First-principles data

r²SCAN gives MgLu3O in Pm-3m, cubic an electron-phonon coupling constant λ of 0.405 and a conduction-electron mean free path at room temperature of 6.315 nm.

r²SCAN predicts that MgAu2Al in Fm-3m, cubic has an electron-phonon coupling constant λ of 0.649 and a conduction-electron mean free path at room temperature of 10.52 nm.

r²SCAN predicts that NiSi2 in Cmce, orthorhombic has an electron-phonon coupling constant λ of 0.297 and a conduction-electron mean free path at room temperature of 10.20 nm.

GGA-PBEsol predicts that Pt2Mo-type MoNi2 in Immm has an electron-phonon coupling constant λ of 0.360 and a conduction-electron mean free path at room temperature of 5.873 nm.

GGA-PBEsol predicts that MoCo2B4 in Immm, orthorhombic has an electron-phonon coupling constant λ of 0.171 and a conduction-electron mean free path at room temperature of 15.42 nm.

r²SCAN gives Ru3RhAl4 in Pmmm an electron-phonon coupling constant λ of 0.328 and a conduction-electron mean free path at room temperature of 9.612 nm.

r²SCAN gives WMoGeSi3 in Amm2, orthorhombic an electron-phonon coupling constant λ of 0.087 and a conduction-electron mean free path at room temperature of 40.58 nm.

GGA-PBEsol gives half-Heusler CdCuSb an electron-phonon coupling constant λ of 0.325 and a conduction-electron mean free path at room temperature of 12.28 nm.